Computed values

Compound, Symmetry, Functional, Result, measured
monoclinic TiPu2Li3S6, "C2/m, #12", r2SCAN meta-GGA, energy above hull 38 meV/atom; cohesive energy 4.59 eV/atom; density 5.19 g/cm³, -
orthorhombic GeS, "Imm2, #44", r2SCAN+rVV10, energy above hull 80 meV/atom; cohesive energy 3.79 eV/atom; density 3.64 g/cm³, "GeS (Pnma): cohesive energy 715 kJ/mol, or 3.71 eV per atom (heats of formation); GeS (amorphous): density 3.31 g/cm³ (freshly precipitated powder)"
orthorhombic VP3O9, "P2_12_12_1, #19", r2SCAN+U, energy above hull 9 meV/atom; density 3.12 g/cm³, -
monoclinic NpNa2S3, "C2/m, #12", r2SCAN meta-GGA, energy above hull 0.0 meV/atom; cohesive energy 4.31 eV/atom; density 4.54 g/cm³; formation energy with spin-orbit coupling -1.742 eV/atom, -
chalcopyrite Ga2AsP, I-42d, r2SCAN meta-GGA, energy above hull 3 meV/atom; cohesive energy 3.47 eV/atom; density 4.75 g/cm³, -
monoclinic C4H14F6N2O6P2U2, "P2_1/c, #14", r2SCAN+rVV10, energy above hull 68 meV/atom; cohesive energy 4.76 eV/atom; density 4.03 g/cm³; formation energy with spin-orbit coupling -1.572 eV/atom, -
monoclinic FeLiNaCl5, "C2/c, #15", r2SCAN+U+rVV10, energy above hull 63 meV/atom; density 2.29 g/cm³, -
Cs2CdHfS4, Fddd, r2SCAN+rVV10, energy above hull 69 meV/atom; cohesive energy 4.20 eV/atom; density 4.25 g/cm³; formation energy with spin-orbit coupling -1.465 eV/atom, -
K2PtCl4F2, I4/mmm, r2SCAN meta-GGA, energy above hull 35 meV/atom; cohesive energy 3.33 eV/atom; density 3.59 g/cm³; formation energy with spin-orbit coupling -1.743 eV/atom, -
rhombohedral In2AgF7, "R-3m, #166", r2SCAN meta-GGA, energy above hull 52 meV/atom; cohesive energy 3.82 eV/atom; density 5.88 g/cm³, -
monoclinic ZnFeO5P, "Cc, #9", r2SCAN+U, energy above hull 38 meV/atom; density 4.17 g/cm³, -
CuC10N2H8I2Cl2, P-1, r2SCAN+rVV10, energy above hull 301 meV/atom; cohesive energy 4.66 eV/atom; density 2.73 g/cm³; formation energy with spin-orbit coupling -0.057 eV/atom, -